Simulation summary

Task: estimate the HSE06 result for monoclinic La$_6$Sb$_3$Se$_2$S in C2/m (+3% uniaxial deformation along [010]).
Answer: volume 31.9 Å3/atom